Formula & Space group & Theory & Spectral reflectance R(λ) at 450 nm [%] & Spectral reflectance R(λ) at 550 nm [%] & Spectral reflectance R(λ) at 633 nm [%] & Spectral reflectance R(λ) at 650 nm [%] \\
\hline
GeScTa & P4/nmm, no. 129 & r2SCAN & 49 & 50 & 52 & 53 \\
ScV6Sn6 & P6/mmm & r2SCAN & 42 & 45 & 49 & 50 \\
La8Zn & I4/mmm, no. 139 & r2SCAN & 75 & 76 & 75 & 75 \\
C3Ta5Ti & C2/m, no. 12 & r2SCAN & 48 & 48 & 49 & 49 \\